First-principles data

HSE06+SOC run on Ba2CaWO6 (I4/m), holes finished: Seebeck coefficient α for a doping density of 1e+18/cm³ at 600 K = 838 μV/K, Seebeck coefficient α for a doping density of 1e+19/cm³ at 600 K = 640 μV/K, Seebeck coefficient α for a doping density of 1e+20/cm³ at 600 K = 442 μV/K, Seebeck coefficient α for a doping density of 1e+21/cm³ at 600 K = 244 μV/K
HSE06+SOC run on Cs2Cd(SeO3)2 (R-3m), electrons finished: Seebeck coefficient α for a doping density of 1e+18/cm³ at 600 K = -555 μV/K, Seebeck coefficient α for a doping density of 1e+19/cm³ at 600 K = -358 μV/K, Seebeck coefficient α for a doping density of 1e+20/cm³ at 600 K = -173 μV/K, Seebeck coefficient α for a doping density of 1e+21/cm³ at 600 K = -46 μV/K
r2SCAN+SOC run on Ba2ZnZrS5 (Cmc21), holes (remark: The undoped crystal's own electrons and holes change the coefficient by 10 μV/K or more up to 10¹⁸ per cm³ at 900 K, and the second set's often at heavier doping and lower temperature too. Those values hang on the gap, and on giving electrons and holes the same relaxation time. r2SCAN usually makes a gap too narrow. HSE06 gives these bands a gap of 1.78 eV) finished: Seebeck coefficient α for a doping density of 1e+18/cm³ at 600 K = 677 μV/K, Seebeck coefficient α for a doping density of 1e+19/cm³ at 600 K = 479 μV/K, Seebeck coefficient α for a doping density of 1e+20/cm³ at 600 K = 286 μV/K, Seebeck coefficient α for a doping density of 1e+21/cm³ at 600 K = 120 μV/K
r2SCAN+SOC run on Zr2TiNi4Sb4 (I-42m), holes (remark: The undoped crystal's own electrons and holes change the coefficient by 10 μV/K or more up to 10¹⁸ per cm³ at 600 K and up to 10¹⁹ at 900 K, and the second set's often at heavier doping and lower temperature too. Those values, of which some even have their sign reversed, hang on the gap, and on giving electrons and holes the same relaxation time. HSE06 gives these bands a gap of 0.69 eV) finished: Seebeck coefficient α for a doping density of 1e+18/cm³ at 600 K = 466 μV/K, Seebeck coefficient α for a doping density of 1e+19/cm³ at 600 K = 443 μV/K, Seebeck coefficient α for a doping density of 1e+20/cm³ at 600 K = 254 μV/K, Seebeck coefficient α for a doping density of 1e+21/cm³ at 600 K = 120 μV/K